r2SCAN run on La-In compound LaIn4 (Imma) finished: minimum over directions of the phonon-limited resistivity ρ at 300 K (r2SCAN, with SOC correction if any) = 30.09 μΩ cm
r2SCAN+rVV10 run on film of Au(110) (Fm-3m) on Bi2S3(100) (Pnma) finished: shortest nearest-neighbor distance across the interface = 2.48 Å
r2SCAN+rVV10 run on ordered TlSe0.5S0.5 (Fmmm) finished: atomic volume = 27.1 Å3/atom
HSE06 run on radium niobium oxide Ra2Nb2O7 (Cmc2_1) finished: calculated band gap = 4.38 eV
r2SCAN run on iron cobalt aluminum silicide FeCoAlSi (Pmmm) finished: nearest-neighbour Co–Al distance = 2.40 Å, nearest-neighbour Fe–Si distance = 2.40 Å
HSE06 run on C12H16O2 (P21/c) finished: calculated band gap = 5.06 eV
r2SCAN run on bismuth nickel selenide BiNiSe (Pmn2_1) finished: magnetic polarization J = 0.074 T, spin polarisation at the Fermi level = -16 %
r2SCAN run on ordered Mg0.4Cd0.4Zn0.2S (I-4m2) finished: ΔE_f = -1.18 eV/atom
r2SCAN run on SrCaCr2O8 (I-4m2) (remark: signs depend on the cell's orientation) finished: electronic part of the linear electro-optic coefficient r13 = 0.20 pm/V, electronic part of the linear electro-optic coefficient r51 = 0.18 pm/V
r2SCAN run on Sr-Au-Al compound Sr2AuAl7 (P4mm) finished: ΔE_f = -0.41 eV/atom
r2SCAN run on Ba-Sr-Rh-Pt compound Ba2Sr6RhPt (Fm-3m) finished: number of interstitial electrons per formula unit = 0.53
r2SCAN run on YbCu2 (Imma) finished: one-dimensional rms displacement of Yb atoms at 0 K = 0.036 Å, one-dimensional rms displacement of Cu atoms at 0 K = 0.047 Å